MoLiPO (Pmma, No. 51) by PBEsol -> mean density of states in a window of roughly ±0.4 eV centred on E<sub>F</sub> 0.584 states/eV per atom
NbIn (I4/mmm), Ga substituting for In, 1 in 12 by r2SCAN (remark: doubtful: the cells may differ in a second way, such as a distortion that only some of them made, so their differences needn't come from the stated change) -> mean density of states in a window of roughly ±0.4 eV centred on E<sub>F</sub> 0.569 states/eV per atom
AlNi<sub>2</sub>O<sub>4</sub> (I4<sub>1</sub>/amd, No. 141), Si<sub>Al</sub>, substitution level 1/4 by r2SCAN -> mean density of states in a window of roughly ±0.4 eV centred on E<sub>F</sub> 0.402 states/eV per atom, near-E<sub>F</sub> spin polarization 75.20 %, total spin magnetic moment of the cell 13 μ_B, highest spin moment of any atom 1.457 μ_B
AlScFe<sub>6</sub>N (P4mm, No. 99), 1:1 superlattice by HLE17 -> mean density of states in a window of roughly ±0.4 eV centred on E<sub>F</sub> 0.713 states/eV per atom, near-E<sub>F</sub> spin polarization -65.65 %, highest spin moment of any atom 2.537 μ_B